Simulation summary

hexagonal AgAuAl2O4 (space group No. 187), neutral missing Ag atom (v(Ag)), 32-atom cell, from the pure elements
functional: optB88-vdW
remark: doubtful: it includes the strain energy of another functional's geometry
energy of formation: 0.65 eV

orthorhombic germanium(IV) selenide (space group No. 43), Ge 3d5/2 XPS peak
functional: HSE06 hybrid DFT
binding energy relative to the valence band maximum: 29.21 eV

tetragonal TaPt2B (space group No. 129)
functional: r2SCAN meta-GGA
total magnetic moment per atom: 0.00 μB/atom

CeCuS2 (space group P21/c), at 300 K
functional: r2SCAN meta-GGA
lattice thermal conductivity: 1.1 W/m·K
κ_lat without phonon-isotope scattering: 1.1 W/m·K
lattice contribution to the thermal conductivity with 100 nm grains: 0.89 W/m·K
lattice component of thermal diffusivity: 0.58 mm²/s
constant-volume heat capacity: 1.92 MJ/(m³ K)
mode-heat-capacity-weighted average anharmonic linewidth as a percentage of frequency: 6.6

InAsO4 (space group I41/amd)
functional: MS2
volume: 12.2 Å³/atom

tetragonal V5W4Rh (space group No. 123)
functional: r2SCAN meta-GGA
volume: 14.3 Å³/atom

stannite copper magnesium tin sulfide
functional: r²SCAN shifted to the HSE06 gap
calculated absorption onset relative to the band gap: 0.03 eV
direct-transition absorption onset at α = 10 × 10⁴ cm⁻¹: 2.41 eV
direct absorption coefficient at 589 nm: 6.4 per μm
limiting efficiency of a 0.5-micrometre-thick solar cell based on the direct absorption spectrum: 30.8 %

tetragonal VNb2Mn3 (space group No. 123)
functional: MS-PBEl
volume: 13.4 Å³/atom

cubic Hf6InSn (space group No. 200)
functional: r2SCAN meta-GGA
total ms (with SOC): 0.22 μB per formula unit

MnAl2Sb2(PO4)6 (space group P21/c)
functional: HSE06 hybrid DFT
largest absolute integrated magnetization in any Mn atomic sphere: 4.34 μ_B

rhombohedral Mg2Co3CrS8 (space group No. 166), at 300 K
functional: r2SCAN meta-GGA
ω at 50% κph accumulation (100 nm grains): 94 cm-1
ω at 90% κph accumulation (100 nm grains): 248 cm-1

wurtzite indium(III) phosphide, missing P atom (v(P))
functional: r²SCAN+rVV10 with HSE06 band edges
remark: further charges may be stable
E(+/−) - E_VBM: 0.91 eV
E_CBM - E(+/−): 0.57 eV